DFT results

| Compound | Symmetry | Functional | Result |
|---|---|---|---|
| BeCl2 | I4_1/acd, No. 142 | r²SCAN | density of states effective mass for electrons 1.0 m_e; electron effective density of states (Nc) at room temperature 2.5e+19 per cm³; spacing of the two lowest CBs 0.31 eV; effective mass of holes 8.7 m_e; density-of-states mass md* for holes 11 m_e; effective density of states for holes at room temperature 9.6e+20 per cm³ |
| monoclinic NiP2 | C2/c, No. 15 | r²SCAN | density of states effective mass for electrons 0.49 m_e; electron effective density of states (Nc) at room temperature 8.7e+18 per cm³; spacing of the two lowest CBs 0.79 eV; effective mass of holes 0.59 m_e; density-of-states mass md* for holes 4.8 m_e; effective density of states for holes at room temperature 2.6e+20 per cm³ |
| Na10Se4S | I4/m, No. 87 | r2SCAN+rVV10 | density of states effective mass for electrons 0.27 m_e; electron effective density of states (Nc) at room temperature 3.5e+18 per cm³; spacing of the two lowest CBs 1.84 eV; effective mass of holes 2.9 m_e; density-of-states mass md* for holes 10 m_e; effective density of states for holes at room temperature 8.2e+20 per cm³ |
| Fe3Al2Si3O12 | Cc, No. 9 | r2SCAN+U | density of states effective mass for electrons 35 m_e; electron effective density of states (Nc) at room temperature 5.1e+21 per cm³; E(next same-spin CB) − E(lowest CB) 0.00 eV; energy distance to the bottom of the conduction band of opposite spin 0.00 eV; effective mass of holes 27 m_e; density-of-states mass md* for holes 15 m_e |
| RbAgFe2Br8 | P-3, No. 147 | r2SCAN+U+rVV10 | density of states effective mass for electrons 13 m_e; electron effective density of states (Nc) at room temperature 1.2e+21 per cm³; E(next same-spin CB) − E(lowest CB) 0.00 eV; effective mass of holes 5.6 m_e; density-of-states mass md* for holes 6.3 m_e; effective density of states for holes at room temperature 4e+20 per cm³ |
| NiRhF4 | P-1 | r2SCAN+U | density of states effective mass for electrons 4.0 m_e; electron effective density of states (Nc) at room temperature 2e+20 per cm³; E(next same-spin CB) − E(lowest CB) 0.00 eV; effective mass of holes 34 m_e; density-of-states mass md* for holes 21 m_e; effective density of states for holes at room temperature 2.4e+21 per cm³ |
| BaEuSiS4 | P2_1/m, No. 11 | r2SCAN+rVV10 | density of states effective mass for electrons 0.66 m_e; electron effective density of states (Nc) at room temperature 1.3e+19 per cm³; E(next same-spin CB) − E(lowest CB) 0.72 eV; energy distance to the bottom of the conduction band of opposite spin 0.22 eV; density-of-states mass md* for holes 16 m_e; effective density of states for holes at room temperature 1.6e+21 per cm³ |
| Li2NiZrO4 | I-4m2 | r2SCAN+U | density of states effective mass for electrons 2.7 m_e; electron effective density of states (Nc) at room temperature 1.1e+20 per cm³; E(next same-spin CB) − E(lowest CB) 0.53 eV; effective mass of holes 1.4 m_e; density-of-states mass md* for holes 1.9 m_e; effective density of states for holes at room temperature 6.8e+19 per cm³ |